Computed values

When a silicon-for-arsenic substitution in RbGe$_3$As$_3$ (space group Pnma, no. 62) (4c site (0.04, 0.25, 0.87)) is calculated with r²SCAN+rVV10 with HSE06 band edges, the (0/−) defect level above the top of the valence band is 0.06 eV and the (0/−) defect level below the bottom of the conduction band is 1.16 eV.

When the hydrogen interstitial in Li$_2$PdO$_2$ (space group Immm, no. 71) is calculated with DD-RSH-CAM, the (+/0) defect level above the top of the valence band is 2.58 eV, the (+/0) defect level below the bottom of the conduction band is 2.27 eV, the (0/−) defect level above the top of the valence band is 3.24 eV and the (0/−) defect level below the bottom of the conduction band is 1.61 eV.

We ran HSE on a nitrogen-for-selenium substitution in ordered SrSe$_{0.75}$S$_{0.25}$ (space group P4/mmm, no. 123) (2g (0, 0, 0.25)) and found that its (+/0) defect level above the top of the valence band is 0.57 eV, its (+/0) defect level below the bottom of the conduction band is 2.53 eV, its (0/−) defect level above the top of the valence band is 1.56 eV and its (0/−) defect level below the bottom of the conduction band is 1.55 eV.

We ran r²SCAN+rVV10 with HSE06 band edges on a native selenium interstitial in ordered GeSe$_{0.25}$S$_{0.75}$ (space group P$\bar{1}$, no. 2) (remark: further charges may be stable) and found that its (2+/0) defect level above the top of the valence band is 0.21 eV, its (2+/0) defect level below the bottom of the conduction band is 1.42 eV, its (0/2−) defect level above the top of the valence band is 1.00 eV and its (0/2−) defect level below the bottom of the conduction band is 0.63 eV.

We ran HSE on S on O's site in amorphous HfAl2O5 (mean over sites) (remark: this method failed its lab check; a learned potential made the glass) and found that its (2+/+) defect level above the top of the valence band is 2.53 eV, its (2+/+) defect level below the bottom of the conduction band is 3.21 eV, its (+/0) defect level above the top of the valence band is 1.55 eV, its (+/0) defect level below the bottom of the conduction band is 4.18 eV, its (2+/0) defect level above the top of the valence band is 2.04 eV and its (2+/0) defect level below the bottom of the conduction band is 3.69 eV.

When a lanthanum-for-zirconium substitution in zirconium(IV) silicate (ZrSiO$_4$) (space group I4$_1$/amd, no. 141) is calculated with PBE0, the (+/0) defect level above the top of the valence band is 0.52 eV and the (0/−) defect level above the top of the valence band is 0.86 eV.

We ran HSE on a nitrogen-for-oxygen substitution complexed with a copper-for-zinc substitution in B4 zinc monoxide and found that its (3+/2+) defect level above the top of the valence band is 0.56 eV, its (3+/2+) defect level below the bottom of the conduction band is 1.97 eV, its (2+/0) defect level above the top of the valence band is 0.76 eV, its (2+/0) defect level below the bottom of the conduction band is 1.77 eV, its (0/−) defect level above the top of the valence band is 1.51 eV and its (0/−) defect level below the bottom of the conduction band is 1.02 eV.

When a zinc vacancy in ordered ZnTe$_{0.5}$Se$_{0.5}$ (space group Cm, no. 8) (Wyckoff position 2a (0, 0, 0)) is calculated with HSE, the (0/2−) defect level above the top of the valence band is 0.35 eV and the (0/2−) defect level below the bottom of the conduction band is 1.75 eV.

We ran HSE on Cu vacancy in LaBiCu2O2S2 (space group P4mm) and found that its (0/−) defect level above the top of the valence band is 0.02 eV and its (0/−) defect level below the bottom of the conduction band is 1.40 eV.

When Se vacancy in Li2In2SiSe6 (space group Cc) (site 4a at 0.2 0.26 0.06) is calculated with r²SCAN+rVV10 with HSE06 band edges (remark: further charges may be stable), the (2+/0) defect level above the top of the valence band is 0.80 eV and the (2+/0) defect level below the bottom of the conduction band is 1.65 eV.

When interstitial H in Sb4Se3S3 (space group Pmc21) is calculated with HSE, the (+/−) defect level above the top of the valence band is 1.18 eV and the (+/−) defect level below the bottom of the conduction band is 0.32 eV.

When the fluorine interstitial complexed with a gallium-for-silicon substitution in zinc-blende Si$_{0.5}$Ge$_{0.5}$ (ordered alloy structure) is calculated with r²SCAN (remark: Ga_Si–F_i(0) can rearrange into a lower defect; Ga_Si–F_i can rearrange into a lower defect), the (0/2−) defect level above the top of the valence band is 0.52 eV.

When an antimony vacancy in double perovskite Sr$_2$YSbO$_6$ is calculated with HSE, the (3+/2+) defect level above the top of the valence band is 1.04 eV, the (3+/2+) defect level below the bottom of the conduction band is 4.73 eV, the (2+/+) defect level above the top of the valence band is 1.69 eV, the (2+/+) defect level below the bottom of the conduction band is 4.08 eV, the (+/−) defect level above the top of the valence band is 1.94 eV and the (+/−) defect level below the bottom of the conduction band is 3.84 eV.

We ran HSE on a tin vacancy in strontium tin oxide (SrSnO$_3$) (space group Imma, no. 74) (remark: further charges may be stable; The perfect crystal gains by a distortion that a defect or a carrier set off in another calculation, so it is probably unstable at 0 K, and these numbers are for the undistorted form) and found that its (3+/2+) defect level above the top of the valence band is 1.08 eV, its (3+/2+) defect level below the bottom of the conduction band is 2.39 eV, its (2+/0) defect level above the top of the valence band is 1.28 eV and its (2+/0) defect level below the bottom of the conduction band is 2.19 eV.

We ran r²SCAN with HSE06 band edges on a tin-for-bismuth substitution in Bi$_3$InMo$_2$O$_{12}$ (space group C2/c, no. 15) (4e site (0, 0.16, 0.25)) and found that its (+/0) defect level above the top of the valence band is 1.88 eV, its (+/0) defect level below the bottom of the conduction band is 2.08 eV, its (0/−) defect level above the top of the valence band is 1.94 eV and its (0/−) defect level below the bottom of the conduction band is 2.02 eV.

When a molybdenum-for-arsenic substitution in luzonite Cu$_3$AsS$_4$ is calculated with r²SCAN with HSE06 band edges, the (0/−) defect level above the top of the valence band is 0.03 eV and the (0/−) defect level below the bottom of the conduction band is 0.70 eV.

We ran DD-RSH-CAM on interstitial H in Ba4SrO5 (space group I4/m) and found that its (+/−) defect level above the top of the valence band is 3.80 eV and its (+/−) defect level below the bottom of the conduction band is 1.00 eV.

When a platinum-for-silicon substitution in β-trisilicon tetranitride (space group P6$_3$/m, no. 176) is calculated with HSE, the (2−/3−) defect level above the top of the valence band is 3.64 eV, the (2−/3−) defect level below the bottom of the conduction band is 2.13 eV, the (3−/4−) defect level above the top of the valence band is 4.41 eV and the (3−/4−) defect level below the bottom of the conduction band is 1.36 eV.

We ran DD-RSH-CAM on interstitial S in AgGaS2 (space group Pna21) and found that its (+/0) defect level above the top of the valence band is 0.76 eV, its (+/0) defect level below the bottom of the conduction band is 2.18 eV, its (0/2−) defect level above the top of the valence band is 2.70 eV and its (0/2−) defect level below the bottom of the conduction band is 0.25 eV.

When Sr on Ag's site in Ag2ZnSnTe4 (space group I-4) (site 2c at 0 0.5 0.25) is calculated with HSE, the (+/0) defect level above the top of the valence band is 0.87 eV and the (+/0) defect level below the bottom of the conduction band is 0.01 eV.

When a hafnium-for-niobium substitution in amorphous Nb$_2$O$_5$ (site-averaged) is calculated with HSE (remark: this method failed its lab check; a learned potential made the glass), the (0/−) defect level above the top of the valence band is 1.06 eV and the (0/−) defect level below the bottom of the conduction band is 3.25 eV.

When a selenium vacancy in Mg$_2$Cd$_2$Te$_3$Se (space group C2, no. 5) is calculated with DD-RSH-CAM, the (2+/0) defect level above the top of the valence band is 1.49 eV, the (2+/0) defect level below the bottom of the conduction band is 1.38 eV, the (0/−) defect level above the top of the valence band is 2.75 eV, the (0/−) defect level below the bottom of the conduction band is 0.12 eV, the (−/2−) defect level above the top of the valence band is 2.85 eV and the (−/2−) defect level below the bottom of the conduction band is 0.03 eV.

We ran HSE on O on I's site in TmOI (space group P4/nmm) (remark: 4f levels left out) and found that its (+/−) defect level above the top of the valence band is 1.25 eV and its (+/−) defect level below the bottom of the conduction band is 3.02 eV.

We ran DD-RSH-CAM on a potassium-on-cadmium antisite in K$_2$CdO$_2$ (space group Pbcn, no. 60) (remark: further charges may be stable) and found that its (0/−) defect level above the top of the valence band is 1.97 eV and its (0/−) defect level below the bottom of the conduction band is 2.36 eV.

We ran r²SCAN+rVV10 with HSE06 band edges on a carbon-for-tellurium substitution in zinc telluride (ZnTe) (space group F$\bar{4}$3m, no. 216) (remark: further charges may be stable) and found that its (−/2−) defect level above the top of the valence band is 0.40 eV and its (−/2−) defect level below the bottom of the conduction band is 1.92 eV.

When a nitrogen-for-oxygen substitution in K2NiF4-type dibarium stannate (4c site (0, 0.5, 0)) is calculated with r²SCAN with HSE06 band edges, the (+/0) defect level above the top of the valence band is 1.08 eV, the (+/0) defect level below the bottom of the conduction band is 3.29 eV, the (0/−) defect level above the top of the valence band is 2.30 eV and the (0/−) defect level below the bottom of the conduction band is 2.07 eV.

When Zr on Er's site in NaErS2 (space group R-3m) is calculated with r²SCAN with HSE06 band edges (remark: further charges may be stable; 4f levels left out), the (+/0) defect level above the top of the valence band is 2.38 eV and the (+/0) defect level below the bottom of the conduction band is 0.87 eV.

When Li on Hg's site in HgCd3S4 (space group P-43m) is calculated with HSE (remark: further charges may be stable), the (+/−) defect level above the top of the valence band is 0.27 eV and the (+/−) defect level below the bottom of the conduction band is 1.39 eV.

We ran DD-RSH-CAM on a phosphorus-for-sulfur substitution in beta-gallium monosulfide (space group P6$_3$/mmc, no. 194) (remark: further charges may be stable) and found that its (0/−) defect level above the top of the valence band is 0.85 eV and its (0/−) defect level below the bottom of the conduction band is 1.84 eV.

When a tantalum-for-tungsten substitution in Li$_4$WO$_5$ (space group P$\bar{1}$, no. 2) is calculated with r²SCAN with HSE06 band edges, the (0/−) defect level above the top of the valence band is 1.48 eV and the (0/−) defect level below the bottom of the conduction band is 3.58 eV.

When an oxygen-for-arsenic substitution in Be$_2$Sn$_2$As$_3$P (space group C2, no. 5) (4c site (0.25, 0.74, 0.7)) is calculated with HSE (remark: further charges may be stable), the (+/−) defect level above the top of the valence band is 0.18 eV, the (+/−) defect level below the bottom of the conduction band is 1.19 eV, the (−/2−) defect level above the top of the valence band is 1.19 eV and the (−/2−) defect level below the bottom of the conduction band is 0.17 eV.

When a germanium-for-indium substitution in bixbyite diindium trioxide (Wyckoff position 8a (0, 0, 0)) is calculated with HSE (remark: further charges may be stable), the (+/0) defect level above the top of the valence band is 2.57 eV and the (+/0) defect level below the bottom of the conduction band is 0.03 eV.